Calculated properties

RhPtNi3Al10 in Pm; DFT (PBEsol); unit cell volume (15 atoms) 236.2 Å³
NaInO2 in R-3m; rev-vdW-DF2; unit cell volume (hexagonal axes) 151.1 Å³; number of formula units Z 3
zircon-type LuPO₄ in I4₁/amd, No. 141; optB88-vdW; unit cell volume 279.6 Å³; number of atoms in the cell 24
AgCuBr₂ in R3m, No. 160; revPBE; unit cell volume (hexagonal axes, 12 atoms) 348.1 Å³; volume per atom 29.01 Å³
HfZrO₄ in Pc, No. 7; r2SCAN+D3(BJ)-ATM; unit cell volume (12 atoms) 134.4 Å³; volume per atom 11.20 Å³
rock-salt PbSe; SCAN; unit cell volume 233.0 Å³; number of formula units Z 4
K3NaB3N3 in P3; r2SCAN meta-GGA; unit cell volume (10 atoms) 316.9 Å³
Mg₃RhSn in Cmcm, No. 63; r2SCAN meta-GGA; unit cell volume 389.6 Å³; number of atoms in the cell 20
CrSi₂ in P6₄22, No. 181; PET-OMAD-S (machine-learned potential); unit cell volume 104.4 Å³; number of atoms in the cell 9
ThMg in P4/nmm, No. 129; r2SCAN meta-GGA; unit cell volume 112.8 Å³; number of formula units Z 2; volume per atom 28.20 Å³
Ca2NiN2 in I4/mmm; r2SCAN+rVV10; unit cell volume (10 atoms) 151.4 Å³
Ag₆Au₇ in R3̄m, No. 166; r2SCAN+rVV10; unit cell volume (hexagonal axes, Z = 3) 711.4 Å³